Simulation summary

[Boltzmann transport at a constant relaxation time (r2SCAN's bands fitted to HSE06's, with spin-orbit coupling)] CdZn4S5 (space group R3m): n-type power factor anisotropy at 600 K (best-axis peak over worst-axis value at the same doping) = 1.1, p-type PF_best/PF_worst at 600 K and the optimal doping for the best axis = 15.0, p-type Fermi surface complexity factor N_v*K* (10²¹ cm⁻³, 600 K) = 0.6